Calculations on the (011̄5) surface of NiRh₄Si₂ (space group R3̄m) with DFT (r2SCAN) yield an electron work function of 4.80 eV.